formula	space group	functional	unit cell volume [Å³]	number of formula units Z
Cd4Pt4SiGe3	No. 6	r²SCAN	212.4	1
Rb4YCr2F12	No. 109	r2SCAN+U	1271	4